{"compound": "Rb3Ba2NpS6", "space_group": "C2/m", "method": "r2SCAN+rVV10", "electron effective mass m* [mₑ]": 3.80}